DFT results

## monoclinic CaNi₂O₄ (space group P2₁/m, #11)
harmonic phonons (r2SCAN, with PBEsol+U's Born charges) results
E_ZPE (r2SCAN): 69.5 meV atom⁻¹
phonon cutoff frequency from r2SCAN: 677 cm^-1
r2SCAN frequency of the softest cell-doubling mode (imaginary shown as negative): 49 cm^-1
first phonon band gap edge ratio from r2SCAN (upper/lower, 1 when there is no gap): 1
volumetric heat capacity at 298 K in the harmonic approximation (r2SCAN): 2.89 MJ/(m³·K)